Q: What does HSE06+SOC give for Sn₃SeS₂ (P3̄m1)?
A: The undoped carriers of each sign (300 K) is 9e+17 per cm³, the undoped carriers of each sign (600 K) is 1.1e+19 per cm³ and the undoped carriers of each sign (900 K) is 3.1e+19 per cm³.

Task: estimate the r2SCAN+SOC result for Hf₂Pd₂InBi intermetallic (I4̄2d) (remark: The undoped crystal's own electrons and holes change the coefficient by 10 μV/K or more up to 10¹⁹ per cm³ at 600 K and up to 10²⁰ at 900 K, and the second set's often at heavier doping and lower temperature too. Those values, of which some even have their sign reversed, hang on the gap, and on giving electrons and holes the same relaxation time. HSE06 gives these bands a gap of 0.46 eV).
Answer: undoped carriers of each sign (300 K) 2.9e+16 per cm³, undoped carriers of each sign (600 K) 3.6e+18 per cm³ and undoped carriers of each sign (900 K) 2.4e+19 per cm³

Task: estimate the HSE06+SOC result for the bismuth scandium telluride BiScTe₃ (R3m).
Answer: undoped carriers of each sign (300 K) 1.5e+18 per cm³, undoped carriers of each sign (600 K) 6.9e+18 per cm³ and undoped carriers of each sign (900 K) 1.8e+19 per cm³

Task: estimate the HSE06+SOC result for δ′-NbN (P63/mmc).
Answer: undoped carriers of each sign (300 K) 2.2e+21 per cm³, undoped carriers of each sign (600 K) 2.2e+21 per cm³ and undoped carriers of each sign (900 K) 2.3e+21 per cm³

Q: What does HSE06+SOC give for MgTiN2 (Pnma)?
A: The undoped carriers of each sign (900 K) is 2e+15 per cm³.

Task: estimate the HSE06+SOC result for the tungsten molybdenum sulfide WMo₂S₆ (P3m1).
Answer: undoped carriers of each sign (900 K) 1.7e+16 per cm³

Task: estimate the HSE06+SOC result for Cu2CdSnSeS3 (Cm).
Answer: undoped carriers of each sign (600 K) 1.9e+15 per cm³ and undoped carriers of each sign (900 K) 9.2e+16 per cm³

Task: estimate the HSE06+SOC result for lithium arsenide (P6₃/mmc).
Answer: undoped carriers of each sign (600 K) 9.9e+14 per cm³ and undoped carriers of each sign (900 K) 6.6e+16 per cm³

Q: What does HSE06+SOC give for Ag₂HgSiO₄ (Fmm2)?
A: The undoped carriers of each sign (600 K) is 2.2e+15 per cm³ and the undoped carriers of each sign (900 K) is 1.6e+17 per cm³.

Task: estimate the HSE06+SOC result for germanium triphosphide (R3̄m).
Answer: undoped carriers of each sign (300 K) 3.4e+21 per cm³, undoped carriers of each sign (600 K) 3.4e+21 per cm³ and undoped carriers of each sign (900 K) 3.4e+21 per cm³

Q: What does r2SCAN+SOC give for BaAg2GeTe3S (P1) (remark: The undoped crystal's own electrons and holes change the coefficient by 10 μV/K or more up to 10¹⁹ per cm³ at 600 K and up to 10¹⁹ at 900 K, and the second set's often at heavier doping and lower temperature too. Those values, of which some even have their sign reversed, hang on the gap, and on giving electrons and holes the same relaxation time. r2SCAN usually makes a gap too narrow. HSE06 gives these bands a gap of 0.65 eV)?
A: The undoped carriers of each sign (300 K) is 7.1e+16 per cm³, the undoped carriers of each sign (600 K) is 2.4e+18 per cm³ and the undoped carriers of each sign (900 K) is 1e+19 per cm³.

Task: estimate the r2SCAN+SOC result for the strontium zinc nitride Sr₂ZnN₂ (I4/mmm) (remark: The undoped crystal's own electrons and holes change the coefficient by 10 μV/K or more up to 10¹⁸ per cm³ at 900 K, and the second set's often at heavier doping and lower temperature too. Those values hang on the gap, and on giving electrons and holes the same relaxation time. r2SCAN usually makes a gap too narrow. HSE06 gives these bands a gap of 1.64 eV).
Answer: undoped carriers of each sign (600 K) 2.5e+15 per cm³ and undoped carriers of each sign (900 K) 2.4e+17 per cm³